{"compound": "IrZnSn", "space_group": "No. 129", "system": "193Ir Mössbauer spectrum", "method": "r2SCAN", "chemical isomer shift of Ir relative to iridium metal [mm/s]": -0.94}